Calculated properties

[r2SCAN+rVV10] AlBiCdTe in R3m, #160: F_vib(50 K) = 23 meV atom⁻¹, F_vib(100 K) = 16 meV atom⁻¹, F_vib(200 K) = -12 meV atom⁻¹, F_vib(298 K) = -51 meV atom⁻¹, F_vib(600 K) = -215 meV atom⁻¹, F_vib(1000 K) = -491 meV atom⁻¹
[r2SCAN+rVV10] Bi (0001)/NbIr (100) stack: ideal work of separation = 2.45 J m⁻², shortest interatomic distance across the interface = 2.79 Å, work function of Bi minus that of NbIr = -0.424 eV
[DFT-r2SCAN] AlIrNiTi in F-43m, #216: minimum nickel–aluminum bond distance d_min = 2.60 Å, minimum titanium–iridium bond distance d_min = 2.60 Å, minimum titanium–nickel bond distance d_min = 2.60 Å
[HSE06 + spin-orbit coupling] BaHf2Mg2O7 in I4/mmm, #139, holes: S (600 K, doping 1e+18 cm⁻³) = 718 uV/K, S (600 K, doping 1e+19 cm⁻³) = 520 uV/K, S (600 K, doping 1e+20 cm⁻³) = 322 uV/K, S (600 K, doping 1e+21 cm⁻³) = 131 uV/K
[MACE-MPA-0 (machine-learned potential)] BaMg2Cu in R3m: Hill shear modulus = 12.37 GPa, E_Hill = 31.73 GPa, C11 = 45.44 GPa, C12 = 21.40 GPa, C13 = 13.71 GPa, C33 = 34.53 GPa
[DFT-r2SCAN] half-Heusler CuMgSn (remark: without LO-TO splitting): highest Γ-point phonon frequency = 230 1/cm
[DFT-r2SCAN] HfHg in P4/mmm, #123: net spin moment = 0.00 μB per atom
[DFT-r2SCAN] Ge3Si13 in P1 (remark: signs depend on the cell's orientation): electro-optic tensor element r33 = 0.02 pm/V, electro-optic tensor element r22 = 0.01 pm/V, electro-optic tensor element r61 = 0.01 pm/V, electro-optic tensor element r12 = 0.01 pm/V, electro-optic tensor element r51 = 0.00 pm/V, electro-optic tensor element r43 = 0.00 pm/V
[r2SCAN+U] Ce2Cl2O7Ta2 in C2/m, #12: modulus of rigidity = 60.5 GPa, Young's modulus = 158 GPa, ν = 0.30, density = 7.05 g/cm^3, bulk modulus B = 128 GPa, AU = 0.91
[DFT-PBEsol] CdGeLi2 in Fm-3m, #225: E_form = -0.27 eV atom⁻¹
[G0W0+BSE] BiO6SbSr2 in R-3, #148, pressure: 8 GPa: Eb^exc of the direct-exciton ground state = 0.546 eV, index of refraction at 589 nm (excitons included) = 2.222
[DFT-r2SCAN] Ag14MgPd in Amm2, #38: orbital-resolved DOS at EF for Pd 4d (eV⁻¹ per Pd atom) = 0.15, orbital-resolved DOS at EF for Ag 4d (eV⁻¹ per Ag atom) = 0.029
[DFT-r2SCAN] Bi3Co5Mn3Ru in Imm2, #44: E_form = 0.18 eV atom⁻¹
[DFT-r2SCAN] Ti5NbGa4 in P4/mmm: EFG Vzz (Nb) = 4.92 ×10²¹ V/m², quadrupole asymmetry parameter for niobium = 0.00, absolute value of the nuclear quadrupole coupling constant of niobium = 38.1 MHz, highest Nb NQR frequency = 6.34 MHz
[DFT-r2SCAN] C12H10N2O in Pc: r2SCAN band gap without spin-orbit coupling = 2.81 eV
[DFT-PBEsol] ordered Mg0.4Hg0.6S0.2Te0.8 in R3m, #160: frequency of the lowest Γ-point optical mode (negative values denote imaginary frequencies) = 14.44 1/cm